1. CaMgNi4 [F-43m], (110) surface: r²SCAN work function φ 3.55 eV
2. VAs [I4₁md, tetragonal]: r2SCAN+rVV10 (remark: the magnetic order is undecided) largest atom-resolved magnetic moment 0.68 μB, magnetisation μ0M 0.00 T, magnitude of the spin polarisation P at the Fermi energy 0.00 %, energy of the lowest non-ferromagnetic order relative to the ferromagnetic state -4 meV per magnetic atom
3. C₂₂H₃₂F₁₂N₈P₂Pd [P1̄, triclinic]: r2SCAN+rVV10 mean atomic volume 9.0 Å^3/atom
4. TlAlGeO4 [P31c]: r²SCAN energy above the convex hull 5 meV per atom, crystal binding energy relative to isolated atoms 5.14 eV per atom, ρ_calc 5.50 g cm⁻³, formation energy E_f calculated with spin–orbit coupling (SOC) -2.125 eV per atom
5. SrIr₂Ga₉ [P6/mmm, hexagonal]: r²SCAN ⟨ε2^inter⟩ (800–2500 nm) 16
6. Hf₁₂ZrN₇ [R3̄, rhombohedral]: r²SCAN principal EFG component Vzz at the Zr site 0.31 ×10²¹ V/m², quadrupole asymmetry parameter for zirconium 0.00, magnitude of the Zr quadrupole coupling constant 1.31 MHz, highest pure quadrupole resonance frequency of zirconium 0.393 MHz
7. alpha-AlF₃, beryllium replacing aluminum: HSE06 (remark: further charges may be stable) (+/0) defect level above the top of the valence band 1.19 eV, (+/0) defect level below the bottom of the conduction band 9.33 eV, (0/−) defect level above the top of the valence band 1.85 eV, (0/−) defect level below the bottom of the conduction band 8.67 eV
8. VMn3Te8, neutral V-on-Te antisite (next to 3 Mn) in a sheet, 36-atom cell: HISS (remark: doubtful: this k-mesh is coarse for a metal) work function φ 5.43 eV
9. K₂TiBrCl₅ [I4mm, tetragonal]: r²SCAN mean atomic volume 27.1 Å^3/atom
10. CeCdBr₆ [C2/m, monoclinic]: r2SCAN+rVV10 average Bader volume of Ce 18.7 Å³, average Bader volume of Cd 16.9 Å³, average Bader volume of Br 37.0 Å³
11. VFe₄Al₃ [P4/mmm, tetragonal], neutral missing iron atom (8-fold site), supercell size: 32 atoms: BEEF-vdW electronic density of states near the Fermi level (within about 0.4 eV) 0.768 states/eV per atom, spin polarisation near the Fermi level -39.89 %, largest local magnetic moment (spin contribution) 1.233 μB
12. TlMgAlCl6 [P312]: r2SCAN+rVV10 Bader partial charge averaged over Tl sites 0.80 e, Bader partial charge averaged over Mg sites 1.74 e, Bader partial charge averaged over Al sites 2.47 e, Bader partial charge averaged over Cl sites -0.84 e